r2SCAN+U gives monoclinic KV₄O₈ [C2/m] a mean Bader charge (K) of 0.88 e, a mean Bader charge (V) of 2.16 e and a mean Bader charge (O) of -1.19 e.

rVV10 predicts that monoclinic LiSeO₃F [C2/m] (on the lattice of LiSO3F) has a lowest optical phonon at the zone centre (negative if imaginary) of 46.79 cm⁻¹.